Calculated properties

compound	symmetry	functional	bulk modulus B0 [GPa]
Pb2SiO4	P-1	r²SCAN	49